Calculated properties

We ran PET-OMat-S (machine-learned potential) on Al₃RuNb₂ (P6₃/mmc) and found that its elastic constant C44 is 102.5 GPa, its Poisson's ratio (Hill average) is 0.254, its longitudinal speed of sound in a polycrystal is 6.532 km/s, its transverse speed of sound in a polycrystal is 3.753 km/s and its elastic Debye temperature is 495.4 K.
When Ba2Al2Si3 (C2/m) is calculated with DFT (r2SCAN), the elastic constant (C44) is 30.7 GPa, the elastic constant (C55) is 34.5 GPa, the elastic constant (C66) is 22.4 GPa, the elastic constant (C15) is -8.1 GPa, the elastic constant (C25) is 4.8 GPa and the elastic constant (C35) is -6.3 GPa.
We ran DFT (r2SCAN) on GaPdNa₆K₂ (P4/nmm) and found that its ratio of the second-greatest to the greatest of the three principal plasma energies is 1, its share of sunlight that a flat surface absorbs is 19 %, its transmittance of daylight through a film 10 nm thick is 73 %, its plasmonic quality −ε1/ε2 at 633 nm is 2.70, its reflectance at 633 nm is 80 % and its contrast of the reflectance between polarisations at 633 nm is 6 points.
We ran DFT (r2SCAN) on HfGaSn (Cmcm) and found that its electrons per atom (filled shells, Sn 5s) is 1.3, its band centre from the Fermi level (filled shells, Sn 5s) is -7.76 eV, its electrons per atom (filled shells, Sn 5p) is 2.6 and its band centre from the Fermi level (filled shells, Sn 5p) is -3.71 eV.